crystal; space group; method; unscreened plasma energy of free electrons [eV]; least unscreened plasma energy over polarisations [eV]; lowest plasmon [eV]; sunlight absorbed by an opaque piece [%]; daylight through a 10 nm film [%]; width of hyperbolic range [eV]
Al2AuPd2; P4/mbm, no. 127; r²SCAN; 6.00; 5.75; 15.31; 39; 24; 0.00